Sc2MgHf (Pmm2); r²SCAN+rVV10 (remark: 50% if the elements aren't told apart); percentage of total facet area from the dominant form in the equilibrium morphology 37.1 %